First-principles data

GGA-PBE run on Hf₂Al₃C₄ (space group P6₃/mmc) finished: unit cell volume (18 atoms) = 213.8 Å³
PET-OMat-S (machine-learned potential) run on lithium indium oxide (space group R3̄m) finished: unit cell volume (hexagonal axes) = 135.0 Å³, number of formula units Z = 3
GGA-PBEsol run on Ta₅C₃P₂ (space group R3̄m) finished: unit cell volume (hexagonal axes, Z = 3) = 380.6 Å³
r2SCAN+rVV10 run on Sr₆Ag₂NS (space group P2₁/c) finished: unit cell volume = 622.6 Å³, number of formula units Z = 2
GGA-PBEsol run on InAl₂B₂BiSb₄ (space group Imm2) finished: unit cell volume (20 atoms) = 502.6 Å³, volume per atom = 25.13 Å³
GGA-PBEsol run on HfMoNi6 (space group P-6m2) finished: unit cell volume (Z = 1) = 95.39 Å³
r2SCAN+SOC run on SnPbSi (space group Imm2) finished: unit cell volume = 375.6 Å³, number of formula units Z = 4
GGA-PBE run on EuOs₄B₄ (space group P4₂/nmc) finished: unit cell volume (18 atoms) = 218.7 Å³, volume per atom = 12.15 Å³